Computed values

Compound & Space group & Theory & Result \\
\hline
Cu2 La1 P2 & I4/mmm & r²SCAN+SOC & cell volume (10 atoms) 170.6 Å³ \\
Cl1 F1 Na2 & P4/mmm & PET-MAD-S 1.6 (machine-learned potential) & cell volume 71.42 Å³; number of formula units Z 1 \\
Ba2RuO3 & Immm & DFT-r2SCAN & cell volume 211.0 Å³; number of formula units Z 2 \\
Fe1 Ge1 Ir1 Sb1 Ta2 & Pmn2$_{1}$ & r²SCAN+rVV10 & cell volume (12 atoms) 209.3 Å³ \\
Cl10 Cs1 Rb3 Tl2 & Pmm2 & PET-MAD-S 1.6 (machine-learned potential) & cell volume 552.2 Å³; number of formula units Z 1 \\
CrAs & Pnma & DFT-PBE & cell volume (Z = 4) 128.7 Å³ \\
theta-Al$_{2}$O$_{3}$ & - & rigid-ion Morse (force field) & cell volume (20 atoms) 178.7 Å³ \\
Cl8 Cs1 Mn1 Pb2 & P$\bar{1}$ & r²SCAN+U+rVV10 & cell volume 343.7 Å³; number of formula units Z 1 \\
O8 Si3 Sn1 & P3 & SevenNet-0 (machine-learned potential) & cell volume (12 atoms) 216.4 Å³; volume per atom 18.03 Å³ \\
4H-SnS$_{2}$ & P6$_{3}$mc & PBEsol+D3 & cell volume 130.8 Å³; number of formula units Z 2 \\
Nb1 O4 V1 & Cmmm & MACE-MPA-0 (machine-learned potential) & cell volume 139.7 Å³; number of formula units Z 2 \\
SbP3O9 & C2221 & DFT-r2SCAN & cell volume 690.6 Å³; number of atoms in the cell 52 \\
Ir1 Mn5 & C2/m & DFT-r2SCAN & cell volume 170.3 Å³; number of formula units Z 2; volume per atom 14.19 Å³ \\
Ba1 Ga2 Mo1 S6 & P6$_{3}$/mcm & DFT-r2SCAN & cell volume 497.0 Å³; number of atoms in the cell 20 \\
Li2 O4 P1 Tl1 & I$\bar{4}$2m & LDA+SOC & cell volume (16 atoms) 188.6 Å³; volume per atom 11.79 Å³ \\
LuZnPO & R-3m & DFT-r2SCAN & cell volume (hexagonal axes, 24 atoms) 377.5 Å³; volume per atom 15.73 Å³ \\
Br1 Cl3 Cs2 Pt1 & Amm2 & DFT-r2SCAN & cell volume (Z = 2) 538.7 Å³ \\
Ga7 In1 Mg3 & Cmcm & DFT-r2SCAN & cell volume 880.9 Å³; number of formula units Z 4 \\
Au1 Ga1 S2 & Cc & DFT-HSE06 & cell volume (Z = 4) 362.3 Å³ \\
Ca1 Cl1 H1 O1 & P6$_{3}$mc & DFT-r2SCAN & cell volume (Z = 2) 126.9 Å³ \\
SnGe5Se5Te & P3m1 & DFT-r2SCAN & cell volume (Z = 1) 301.0 Å³ \\
In1 N2 Sc1 & C2/m & DFT-r2SCAN & cell volume 193.5 Å³; number of formula units Z 4; volume per atom 12.09 Å³ \\
Cs1 S2 Sc1 & R$\bar{3}$m & BLYP & cell volume (hexagonal axes) 332.0 Å³; number of formula units Z 3 \\
Cs1 Cu1 O1 & I4/mmm & r²SCAN+rVV10 & cell volume (Z = 8) 569.8 Å³ \\